First-principles data

BaSi3P2Se4 (space group C2, monoclinic)
functional: r²SCAN+rVV10
unit-cell volume (20 atoms): 493.2 Å³

Rb3Cs3Cd6AsP5 (space group P31m, trigonal)
functional: HSE06
unit cell volume: 578.4 Å³
number of atoms in the cell: 18
volume per atom: 32.14 Å³

LaNi (space group Cmcm)
functional: MACE-MPA-0 (machine-learned potential)
conventional cell volume (Z = 4): 184.9 Å³

hexagonal-diamond Ge
functional: GFN1-xTB (tight binding)
volume of the conventional unit cell: 97.38 Å³
number of atoms in the cell: 4
volume per atom: 24.35 Å³

Ac2CoRhO6 (space group P21/c, monoclinic)
functional: r²SCAN+U
conventional cell volume: 258.6 Å³
number of atoms in the cell: 20
volume per atom: 12.93 Å³

Ag2SnTe2 (space group R-3m, rhombohedral)
functional: HSEsol
unit cell volume (hexagonal axes, 15 atoms): 408.8 Å³

CeCuSi (space group P63/mmc, hexagonal)
functional: HSE06
volume of the unit cell (Z = 2): 125.8 Å³

NbF5 (space group Pnma)
functional: r²SCAN+rVV10
unit cell volume (24 atoms): 370.3 Å³